Simulation summary

According to r²SCAN+D3(BJ), S4 Sn1 Ta1 [P-6m2, hexagonal] has a mean density of states in a window of roughly ±0.2 eV centred on E_F of 0.469 states/eV per atom.
At the hybrid DFT (HSE06) level, a (001) slab of Ga4 Mg2 Y1 [C2/c, monoclinic] (11.5 Å thick film) shows a mean density of states in a window of roughly ±0.2 eV centred on E_F of 0.417 states/eV per atom.
At the MS0 level, Cu1 Ge2 La1 Si1 [I4mm, tetragonal] shows a mean density of states in a window of roughly ±0.2 eV centred on E_F of 0.329 states/eV per atom.
According to DFT-LDA, Ge1 In1 Te2 [R-3m, rhombohedral] (+1% [1-100] uniaxial strain) has a mean density of states in a window of roughly ±0.2 eV centred on E_F of 0.409 states/eV per atom, a mean Fermi speed of 7.688 10⁵ m/s, a strain energy of 0.443 meV/atom and a uniaxial stress (tension positive) of 0.519 GPa.
At the SOGGA11 level, Ge5 Sn1 Ta3 [C2, monoclinic] shows a mean density of states in a window of roughly ±0.2 eV centred on E_F of 0.368 states/eV per atom.
At the DFT (r2SCAN) level, Hf1 Nb2 Pt1 [P4_2/mmc, tetragonal] (with the lattice vectors of TiNb2Pt) shows a mean density of states in a window of roughly ±0.2 eV centred on E_F of 0.598 states/eV per atom.
At the hybrid DFT (HSE06) level, Fe1 In1 Rh2 [P4/mmm, tetragonal] shows a mean density of states in a window of roughly ±0.2 eV centred on E_F of 0.164 states/eV per atom, a spin polarization P close to the Fermi level of 54.23 % and a maximum site-projected spin moment of 3.746 Bohr magnetons.
According to hybrid DFT (HSE06), ordered W0.5Mo0.5Si [P2_1/m, monoclinic] has a mean density of states in a window of roughly ±0.2 eV centred on E_F of 0.048 states/eV per atom.
According to DFT (PBEsol), the (10-10) surface of Y2Fe3Si [P63/mmc] (4.4 Å film) has a mean density of states in a window of roughly ±0.2 eV centred on E_F of 0.767 states/eV per atom and a spin polarization P close to the Fermi level of -33.82 %.
At the AM05 level, Au4 Ta1 [I4/m, tetragonal] shows a mean density of states in a window of roughly ±0.2 eV centred on E_F of 0.724 states/eV per atom.
According to DFT-LDA, nickel digermanide [C2/m, monoclinic] (+3% [100] uniaxial strain) has a mean density of states in a window of roughly ±0.2 eV centred on E_F of 0.354 states/eV per atom.
At the MS2 level, BaGa3In [I4mm] shows a mean density of states in a window of roughly ±0.2 eV centred on E_F of 0.317 states/eV per atom.
At the mBEEF level, As2 Bi1 Cs1 Zn4 [P4/mmm, tetragonal] shows a mean density of states in a window of roughly ±0.2 eV centred on E_F of 0.143 states/eV per atom.
According to hybrid DFT (HSE06), Co1 Cu1 Ni1 W1 [Pmmm, orthorhombic] has a mean density of states in a window of roughly ±0.2 eV centred on E_F of 0.873 states/eV per atom and a mean Fermi speed of 3.427 10⁵ m/s.
At the r²SCAN+rVV10 level, Mn1 Pd4 Ti3 [P4/mmm, tetragonal] (-2.4% isotropic strain within the (001) plane) shows a mean density of states in a window of roughly ±0.2 eV centred on E_F of 0.547 states/eV per atom.
At the hybrid DFT (HSE06) level, Al1 C2 Cr4 Ge1 [P-6m2, hexagonal] shows a mean density of states in a window of roughly ±0.2 eV centred on E_F of 0.459 states/eV per atom.
At the DFT (r2SCAN) level, NbCr7 [I4/mmm] shows a mean density of states in a window of roughly ±0.2 eV centred on E_F of 0.596 states/eV per atom.
According to DFT (r2SCAN), ScNi2Ga [Cmcm] has a mean density of states in a window of roughly ±0.2 eV centred on E_F of 0.539 states/eV per atom.
At the DFT (PBEsol) level, TaIrPtZn [I-4m2] shows a mean density of states in a window of roughly ±0.2 eV centred on E_F of 0.264 states/eV per atom, a mean Fermi speed of 3.327 10⁵ m/s, a Hill-averaged shear modulus G_H of 94.06 GPa, an E_Hill of 252.2 GPa, an elastic stiffness constant C11 of 321.6 GPa and an elastic stiffness constant C12 of 245.8 GPa.
According to LAK, Cu3 Ni1 [Pm-3m, cubic] (with the lattice vectors of Cu3Al) has a mean density of states in a window of roughly ±0.2 eV centred on E_F of 0.569 states/eV per atom, a mean Fermi speed of 3.923 10⁵ m/s, a spin polarization P close to the Fermi level of -27.70 % and a maximum site-projected spin moment of 0.245 Bohr magnetons.
According to DFT (PBEsol), Hf4 Mg3 Zr2 [P-1, triclinic] (at 2 gigapascals) has a mean density of states in a window of roughly ±0.2 eV centred on E_F of 0.599 states/eV per atom.
According to rSCAN, Fe1 V1 [Pm-3m, cubic] (remark: doubtful) has a mean density of states in a window of roughly ±0.2 eV centred on E_F of 0.916 states/eV per atom, a mean Fermi speed of 3.673 10⁵ m/s, a spin polarization P close to the Fermi level of 19.72 % and a maximum site-projected spin moment of 2.400 Bohr magnetons. As measured, it has an ordered moment of 0.91 μB (for Fe, ordered alloy, average Fe moment).
At the hybrid DFT (HSE06) level, Al1 C2 Mo4 Ti1 [P-6m2, hexagonal] (with the lattice vectors of TiNb4AlC2) shows a mean density of states in a window of roughly ±0.2 eV centred on E_F of 0.436 states/eV per atom.
According to hybrid DFT (HSE06), AuCd-type NbPt has a mean density of states in a window of roughly ±0.2 eV centred on E_F of 0.566 states/eV per atom and a mean Fermi speed of 6.160 10⁵ m/s.